DFT results

Formula  Symmetry  Functional  Remark  Result
half-Heusler DyNiSb  -  r2SCAN with spin–orbit coupling  The undoped crystal's own electrons and holes change the coefficient by 10 μV/K or more up to 10¹⁹ per cm³ at 600 K and up to 10²⁰ at 900 K, and the second set's often at heavier doping and lower temperature too. Those values hang on the gap, and on giving electrons and holes the same relaxation time. In the DFT code and without spin-orbit coupling, HSE06 gives these bands a gap of 0.45 eV  intrinsic S at T = 300 K (DOS scattering model) 575 μV K⁻¹; intrinsic S at T = 600 K (DOS scattering model) 280 μV K⁻¹; intrinsic S at T = 900 K (DOS scattering model) 172 μV K⁻¹
Sr$_2$PdZrO$_6$  #14  r2SCAN with spin–orbit coupling  The undoped crystal's own electrons and holes change the coefficient by 10 μV/K or more up to 10¹⁸ per cm³ at 900 K, and the second set's often at heavier doping and lower temperature too. Those values hang on the gap, and on giving electrons and holes the same relaxation time. r2SCAN usually makes a gap too narrow. HSE06 gives these bands a gap of 2.92 eV  intrinsic S at T = 900 K (DOS scattering model) -928 μV K⁻¹